DFT results

Co$_{2}$NiSi$_{6}$ (Immm) / SevenNet-l3i5 (machine-learned potential) / volume of the unit cell (Z = 2) 232.0 Å³ / volume per atom 12.89 Å³